Within r²SCAN+rVV10, P3121 GeO2(10-11) on F-43m CuI(110) is found to have a work of separation of 0.285 J/m², a shortest distance across of 1.95 Å and an interface dipole of 1.40 eV.